Computed values

r²SCAN+U run on ZnMn2CrO6 [P1] finished: energy above hull = 57 meV/atom, states at Fermi level = 0.07 per eV per atom, unenhanced Sommerfeld coefficient = 1.6 mJ/(mol K²), density = 5.42 g/cm³
DFT-r2SCAN run on AuPd12Mg3 [P4/mmm] finished: energy above hull = 17 meV/atom, cohesive energy = 3.98 eV/atom, states at Fermi level = 0.94 per eV per atom, unenhanced Sommerfeld coefficient = 35.5 mJ/(mol K²), density = 10.52 g/cm³, formation energy with spin-orbit coupling = -0.369 eV/atom
DFT-r2SCAN run on Ga2ZnLa8 [C2/m] finished: energy above hull = 28 meV/atom, cohesive energy = 3.82 eV/atom, states at Fermi level = 0.95 per eV per atom, unenhanced Sommerfeld coefficient = 24.6 mJ/(mol K²), density = 6.45 g/cm³
DFT-r2SCAN run on Au2Pd8Mg [C2/m] finished: energy above hull = 12 meV/atom, cohesive energy = 3.98 eV/atom, states at Fermi level = 0.98 per eV per atom, unenhanced Sommerfeld coefficient = 25.3 mJ/(mol K²), density = 12.4 g/cm³, formation energy with spin-orbit coupling = -0.227 eV/atom
DFT-r2SCAN run on Pd4BaB [Pnma] finished: energy above hull = 0.0 meV/atom, cohesive energy = 4.63 eV/atom, states at Fermi level = 0.22 per eV per atom, unenhanced Sommerfeld coefficient = 3.18 mJ/(mol K²), density = 9.12 g/cm³
DFT-r2SCAN run on Bi2CoTi6 [P-62m] finished: energy above hull = 35 meV/atom, cohesive energy = 4.38 eV/atom, states at Fermi level = 0.54 per eV per atom, unenhanced Sommerfeld coefficient = 11.43 mJ/(mol K²), density = 7.69 g/cm³, formation energy with spin-orbit coupling = -0.202 eV/atom
DFT-r2SCAN run on RhCo2Mo [Ama2] finished: energy above hull = 99 meV/atom, cohesive energy = 5.13 eV/atom, states at Fermi level = 0.61 per eV per atom, unenhanced Sommerfeld coefficient = 5.80 mJ/(mol K²), density = 10.48 g/cm³
DFT-r2SCAN run on IrMg3Ca2 [P63/mmc] finished: energy above hull = 70 meV/atom, cohesive energy = 2.97 eV/atom, states at Fermi level = 0.72 per eV per atom, unenhanced Sommerfeld coefficient = 10.20 mJ/(mol K²), density = 4.11 g/cm³, formation energy with spin-orbit coupling = -0.219 eV/atom
DFT-r2SCAN run on Th3AlC3 [P4/mmm] finished: energy above hull = 6 meV/atom, cohesive energy = 6.77 eV/atom, states at Fermi level = 0.30 per eV per atom, unenhanced Sommerfeld coefficient = 4.97 mJ/(mol K²), density = 9.46 g/cm³, formation energy with spin-orbit coupling = -0.458 eV/atom
DFT-r2SCAN run on La8RhIrPt2 [P2/m] finished: energy above hull = 52 meV/atom, cohesive energy = 5.35 eV/atom, states at Fermi level = 0.76 per eV per atom, unenhanced Sommerfeld coefficient = 21.5 mJ/(mol K²), density = 7.49 g/cm³, formation energy with spin-orbit coupling = -0.716 eV/atom
DFT-r2SCAN run on NbRh5Pt6 [Immm] finished: energy above hull = 50 meV/atom, cohesive energy = 5.90 eV/atom, states at Fermi level = 1.23 per eV per atom, unenhanced Sommerfeld coefficient = 34.8 mJ/(mol K²), density = 16.66 g/cm³, formation energy with spin-orbit coupling = -0.253 eV/atom
DFT-r2SCAN run on Ru4La3Ge4 [I-43m] finished: energy above hull = 47 meV/atom, cohesive energy = 5.47 eV/atom, states at Fermi level = 0.84 per eV per atom, unenhanced Sommerfeld coefficient = 21.7 mJ/(mol K²), density = 8.20 g/cm³